Conduction-band electrons in GaOF (No. 92) was studied in r²SCAN+SOC, where its (S²σ/τ)_max at T = 300 K equals 2.5 ×10¹⁰ W/(m K² s), its (S²σ/τ)_max at T = 600 K equals 7.1 ×10¹⁰ W/(m K² s) and its (S²σ/τ)_max at T = 900 K equals 13 ×10¹⁰ W/(m K² s).
Ag4InSb (F-43m) was studied in DFT-r2SCAN, where its wavelength of the reflectance dip equals 640 nm and its minimum reflectance of the dip equals 61 %.